formula	space group	functional	result
SnPbTe2	R-3m	SevenNet-0 (machine-learned potential)	cell volume (hexagonal axes, Z = 3) 409.2 Å³
ZrPbO3	R3c	GGA-PBEsol	cell volume (hexagonal axes, 30 atoms) 425.2 Å³; volume per atom 14.17 Å³
MnB4	P21/c	RPBE	cell volume 146.8 Å³; number of atoms in the cell 20; volume per atom 7.340 Å³
In3Mg4	Immm	r²SCAN	cell volume (14 atoms) 317.1 Å³
Au3In	I4/mmm	HSE	cell volume 294.3 Å³; number of atoms in the cell 16
Ga3AlN2PAs	Cm	GGA-PBEsol	cell volume 251.1 Å³; number of atoms in the cell 16
MoCaSrO5	P212121	r²SCAN	cell volume (Z = 4) 422.4 Å³
rutile NbO2	P42/mnm	GGA-PBE	cell volume (Z = 2) 72.03 Å³